Simulation summary

evGW0@r²SCAN run on MgB2GeN4 (I-42m), -2.4% uniaxial strain along [100] finished: computed minimum direct energy gap = 4.689 eV